Computed values

r2SCAN gives TiV2Mo (P4/mmm) a magnitude of the V quadrupole coupling constant of 0.256 MHz, a highest nuclear quadrupole resonance frequency of vanadium of 0.051 MHz, a zz component of the Mo electric-field-gradient tensor in its principal axis system of 1.07 ×10²¹ V/m², an asymmetry parameter of the electric field gradient at Mo of 0.55, a magnitude of the Mo quadrupole coupling constant of 0.571 MHz and a highest nuclear quadrupole resonance frequency of molybdenum of 0.163 MHz.